1. rock-salt magnesium selenide: PBEsol on HSE06 bands+SOC electron mobility (directional average, 300 K) 146.6 cm2/V·s, μe along the stress axis at 300 K 146.6 cm2/V·s, average electron mobility perpendicular to the stress at 300 K 146.6 cm2/V·s, direction-averaged hole drift mobility at 300 K 23.87 cm2/V·s, hole mobility along the stress direction at 300 K 23.87 cm2/V·s, mean hole mobility transverse to the applied stress at 300 K 23.87 cm2/V·s
2. ordered ScSb0.5As0.5 (R-3m): r2SCAN+rVV10 average volume per atom 22.6 Å3/atom